First-principles data

When CrTa2O6 in P-1 is calculated with r²SCAN+U, the energy above hull is 22 meV/atom, the density is 8.12 g/cm³ and the formation energy with spin-orbit coupling is -2.910 eV/atom. When monoclinic ordered GeI$_{0.5}$Cl$_{1.5}$ in #12 is calculated with r²SCAN+rVV10, the energy above hull is 62 meV/atom, the cohesive energy is 2.99 eV/atom, the density is 3.49 g/cm³ and the formation energy with spin-orbit coupling is -0.732 eV/atom.